Computed values

HSE06 predicts that Na₂NbBr₆ (R3̄, no. 148) has a magnitude of the largest Nb magnetic moment within atomic spheres of 0.70 μB.

r2SCAN shifted to the HSE06 gap predicts that La₂AcO₄Br (P4/mmm, no. 123) has a threshold energy for direct absorption of 1 per micrometer of 4.16 eV, a calculated onset energy in excess of the band gap E_g of 0.40 eV, a threshold energy for direct absorption of 10 per micrometer of 5.55 eV, an α_direct at λ = 589 nm of 0.00 per μm and an ideal PCE at 0.5 μm absorber thickness (direct transitions only) of 0.0 %.

r²SCAN predicts that Mg₅CuAu₆ (Immm, no. 71) has a C11 of 161 GPa, a C12 of 90.7 GPa, a C13 of 44.6 GPa, a C22 of 116 GPa, a C23 of 92.7 GPa and a C33 of 157 GPa.

r2SCAN+U predicts that Cu₂(SeO₃)₂·H₂O (P2₁/c, no. 14) has a hull distance of 0.0 meV atom⁻¹ and a volumetric mass density of 4.29 g/cm3.

r2SCAN+U predicts that BaMo₂(P₂O₇)₂ (C2/c, no. 15) has a principal component of the electric field gradient at the barium site of 10.4 ×10²¹ V/m², an EFG asymmetry parameter η at the Ba site of 0.08, a modulus of the barium nuclear quadrupole coupling e²Qq/h of 59.6 MHz and a highest ν_NQR(Ba) of 29.8 MHz.

r²SCAN predicts that CoPd2Pt (P4mm) has a Fermi-level DOS projected onto Co 3d orbitals (per eV per Co atom) of 1.46, a Fermi-level DOS projected onto Pd 4d orbitals (per eV per Pd atom) of 0.54 and a Fermi-level DOS projected onto Pt 5d orbitals (per eV per Pt atom) of 0.50.

PBEsol gives Mg₄CoRh₃Si₂ (Amm2, no. 38) a V/N of 15.4 Å3/atom.

r²SCAN gives Ca6Mg2In (P-3m1) a reflectance at 450 nm of 55 %, a reflectance at 550 nm of 67 %, a reflectance at 633 nm of 70 % and a reflectance at 650 nm of 71 %.

r²SCAN gives CsSc₂ZrTe₂ (001) (P4/mmm, no. 123) an E_surf of 0.25 J/m2.

HSE06 predicts that V₂MoO₆ (P3̄1m, no. 162) (+3.6% isotropic strain within the (0001) plane) has a calculated electronic band gap of 0.00 eV.

HSE06 gives scheelite-type BaWO4 (I41/a) a formation energy of -2.69 eV/atom. In experiments on it, the formation enthalpy is -2.942 eV/atom (298 K).

HSE06 with spin–orbit coupling gives n-type carriers in AgAlSiTe₄ (I4̄, no. 82) a Seebeck coefficient at 900 K and a carrier concentration of 1e+18 cm⁻³ of -550 uV/K, a Seebeck coefficient at 900 K and a carrier concentration of 1e+19 cm⁻³ of -354 uV/K, a Seebeck coefficient at 900 K and a carrier concentration of 1e+20 cm⁻³ of -174 uV/K and a Seebeck coefficient at 900 K and a carrier concentration of 1e+21 cm⁻³ of -80 uV/K.